Q: What does PBEsol give for Y2InCu3O6 [C2/m]?
A: The average distance d_avg from Y to the 6 nearest atoms is 2.267 Å and the average distance d_avg from In to the 6 nearest atoms is 2.200 Å.